DFT results

MgInGaF6 (P312) by r²SCAN (remark: signs depend on the cell's orientation) → electronic contribution to the electro-optic coefficient r22 0.03 pm/V, electronic contribution to the electro-optic coefficient r41 0.00 pm/V